{"formula": "HfMoO4", "sg": "Cmmm", "case": "(100) surface, 6.7 Å film", "xc": "PBEsol+SOC", "near-Fermi-level density of states (DOS, window half-width ≈ 0.2 eV) [states/eV per atom]": 0.509, "maximum local spin moment [Bohr magnetons]": 0.001}